{"compound": "Ba-Zr-Zn compound BaZrZn4", "space_group": "No. 191", "method": "r²SCAN", "dNN(Zn–Zn) [angstrom]": 2.54, "nearest-neighbour bond length d(Zr–Zn) [angstrom]": 2.90, "nearest-neighbour bond length d(Ba–Zn) [angstrom]": 3.62}
{"compound": "perovskite ScEuO3", "method": "r²SCAN", "formation energy relative to the convex hull [meV atom⁻¹]": 5, "cohesive energy [eV/atom]": 6.44, "calculated density [g/cm³]": 6.44}
{"compound": "K2LaPuO4", "space_group": "P2/m", "method": "r2SCAN+U", "Vzz at the La nucleus [×10²¹ V/m²]": 19.3, "electric field gradient asymmetry η at the lanthanum nucleus": 0.08, "absolute value of eQV_zz/h at the lanthanum nucleus [MHz]": 96.1, "max. NQR freq. (La) [MHz]": 20.6}
{"compound": "Ti4ZnCoN2", "space_group": "Amm2", "system": "-2.4% biaxial strain in the (010) plane", "method": "r²SCAN", "cell volume per atom [Å³/atom]": 11.5}
{"compound": "Ti-Nb-Ru compound TiNbRu", "space_group": "No. 63", "method": "r²SCAN", "CIE 1976 lightness": 83, "a* value": -1, "b*": 1, "CIELAB chroma C*": 1}
{"compound": "La3Ni2O6 (lanthanum nickel oxide)", "space_group": "No. 139", "system": "(101) surface plane, terminated by NiO over O", "method": "r²SCAN", "outward relaxation of surface O atoms relative to the slab center [angstrom]": -0.15, "outward relaxation of surface Ni atoms relative to the slab center [angstrom]": -0.14}
{"compound": "Y2Pt6Si (yttrium platinum silicide)", "space_group": "No. 166", "method": "r²SCAN", "remark": "metallic, and in good metals electrons carry most of the heat", "ratio of bulk to shear moduli (K/G)": 2.87, "longitudinal elastic wave velocity (vl) [km s⁻¹]": 4.31, "transverse elastic wave velocity vt [km s⁻¹]": 2.10, "average sound velocity [km s⁻¹]": 2.36, "characteristic Debye temperature Θ [K]": 270, "minimum phonon thermal conductivity [W/(m·K)]": 0.70}
{"compound": "CaInF5", "space_group": "C2/c", "system": "Ca on In's site, in the growth that favours it most", "method": "r2SCAN with HSE06 band edges", "remark": "further charges may be stable", "ΔEf(q = +1) with the Fermi energy at the VBM [eV]": 1.87, "ΔEf(q = 0) with the Fermi energy at the VBM [eV]": 0.99, "ΔEf(q = -1) with the Fermi energy at the VBM [eV]": 4.30}
{"compound": "Ba-Pd-Au compound Ba4Pd2Au", "space_group": "No. 166", "method": "r2SCAN-L", "remark": "doubtful: it includes the strain energy of another functional's geometry", "formation energy [eV/atom]": -0.56}
{"compound": "Sr-Ni-Zn compound Sr2Ni2Zn", "space_group": "No. 15", "method": "r²SCAN", "maximum ρλ over the transport axes [×10⁻¹⁶ Ω m²]": 27.1}
{"compound": "Pt12Zn3Ge (platinum zinc germanide)", "space_group": "No. 123", "method": "r²SCAN", "CIE 1976 lightness": 85, "a* value": -1, "b*": 5, "CIELAB chroma C*": 5}
{"compound": "Sr-Ag-In compound SrAg8In4", "space_group": "No. 139", "method": "r²SCAN", "maximum ρλ over the transport axes [×10⁻¹⁶ Ω m²]": 19.2}
{"compound": "amorphous Hf23.1Zr4.9Nb4.6O67.4", "method": "r2SCAN+rVV10", "remark": "a learned potential made the glass", "mass density (ρ) [g/cm³]": 8.236, "elastic modulus [GPa]": 144.042, "avg. CN of cations": 6.430, "average bond length [angstrom]": 2.100, "energy of formation ΔEf [eV/atom]": -3.593}
{"compound": "Pd3SbO8", "space_group": "No. 166", "method": "r²SCAN", "mean Pd Bader volume [Å³]": 12.0, "mean Sb Bader volume [Å³]": 9.7, "mean O Bader volume [Å³]": 14.5}
{"compound": "CoIr2", "space_group": "Pnma", "method": "r²SCAN", "cell volume per atom [Å³/atom]": 13.2}
{"compound": "Na4MgTeO6", "space_group": "C2", "system": "Li on Mg's site", "method": "r2SCAN with HSE06 band edges", "remark": "further charges may be stable", "N_unpaired (q = 0)": 1, "N_unpaired (q = -1)": 0.00}
{"compound": "ordered HgI1.5Cl0.5", "space_group": "No. 25", "method": "r2SCAN + spin-orbit coupling", "VB spin splitting [meV]": 0.00, "k-linear spin-splitting coefficient of the valence band [eV Å]": 0.07, "conduction-band spin splitting Δc [meV]": 12, "CB spin-splitting coefficient α [eV Å]": 0.41}
{"compound": "Sr2LaAgTe4", "space_group": "P2/m", "method": "r2SCAN+rVV10", "formation energy relative to the convex hull [meV atom⁻¹]": 107, "cohesive energy [eV/atom]": 4.19, "calculated density [g/cm³]": 5.64, "E_form (SOC) [eV/atom]": -1.522}
{"compound": "LuInS2 (lutetium indium sulfide)", "space_group": "No. 166", "method": "r²SCAN", "cell volume per atom [Å³/atom]": 24.6}
{"compound": "C26H8F2N4S4", "space_group": "P-1", "method": "HSE", "theoretical direct band gap [eV]": 0.81, "theoretical energy gap including spin-orbit interaction [eV]": 0.78}
{"compound": "Ca-Rh-Zn-Ga compound Ca2Rh3ZnGa4", "space_group": "No. 115", "method": "r²SCAN", "G [GPa]": 20.7, "Young's modulus E [GPa]": 58.0, "Poisson ratio": 0.40, "calculated density [g/cm³]": 6.73, "bulk modulus [GPa]": 95.1, "elastic anisotropy index Aᵁ": 1.6}
{"compound": "Zn8O14B3H3", "space_group": "No. 155", "method": "r²SCAN", "in-plane (ab) hole effective mass [m₀]": 9.7, "hole effective mass along c [m₀]": 11}
{"compound": "V6Ga2N (vanadium gallium nitride)", "space_group": "No. 139", "method": "r²SCAN", "bulk elastic modulus [GPa]": 176}
{"compound": "Ti-Mo-Cu compound Ti4MoCu3", "space_group": "No. 123", "system": "uniaxial strain ε = -0.8% along [100]", "method": "r²SCAN", "total magnetic moment per atom [μB per atom]": 0.29}
{"compound": "ordered Mg0.25Cd0.75S0.5Se0.5", "space_group": "No. 166", "method": "BEEF-vdW", "remark": "doubtful: it includes the strain energy of another functional's geometry", "formation energy [eV/atom]": -0.73}
{"compound": "Sc2RhGe2 (scandium rhodium germanide)", "space_group": "No. 127", "method": "r²SCAN", "average partial charge on scandium by Bader partitioning [e]": 1.53, "average partial charge on rhodium by Bader partitioning [e]": -1.06, "average partial charge on germanium by Bader partitioning [e]": -1.00}
{"compound": "Rb3CaPb2Br9", "space_group": "P-3m1", "method": "r2SCAN+rVV10", "electron effective mass in the ab plane [m₀]": 0.46, "electron effective mass along the c axis [m₀]": 0.83}
{"compound": "C4H6N2O", "space_group": "Fdd2", "method": "HSE", "theoretical direct band gap [eV]": 5.09, "theoretical energy gap including spin-orbit interaction [eV]": 5.09}
{"compound": "ilmenite TiNiO3", "system": "-1.5% strain along [0001], no Poisson relaxation", "method": "B3LYP", "remark": "not the ground state; doubtful: the step to a band edge, which was taken from another method's bands, may not hold here", "theoretical Eg [eV]": 4.15}
{"compound": "Sr2SnBiP (strontium tin bismuth phosphide)", "space_group": "No. 11", "method": "r2SCAN + spin-orbit coupling", "remark": "The undoped crystal's own electrons and holes change the coefficient by 10 μV/K or more up to 10¹⁹ per cm³ at 600 K and up to 10²⁰ at 900 K, and the second set's often at heavier doping and lower temperature too. Those values, of which some even have their sign reversed, hang on the gap, and on giving electrons and holes the same relaxation time. r2SCAN usually makes a gap too narrow. HSE06 gives these bands a gap of 0.40 eV", "zero-doping Seebeck coefficient at room temperature in the third most conductive principal direction [μV/K]": -72, "zero-doping Seebeck coefficient at 600 K in the third most conductive principal direction [μV/K]": -51, "zero-doping Seebeck coefficient at 900 K in the third most conductive principal direction [μV/K]": -53}
{"compound": "C8H4F4O", "space_group": "No. 14", "method": "r2SCAN+rVV10", "formation energy relative to the convex hull [meV atom⁻¹]": 281, "cohesive energy [eV/atom]": 5.18, "calculated density [g/cm³]": 1.81}
{"compound": "PbB4O7", "space_group": "No. 31", "method": "r²SCAN", "remark": "signs depend on the cell's orientation", "linear EO (Pockels) coefficient r13 [pm/V]": 2.45, "linear EO (Pockels) coefficient r33 [pm/V]": 2.40, "linear EO (Pockels) coefficient r42 [pm/V]": 2.20, "linear EO (Pockels) coefficient r23 [pm/V]": 1.90, "linear EO (Pockels) coefficient r51 [pm/V]": 1.19}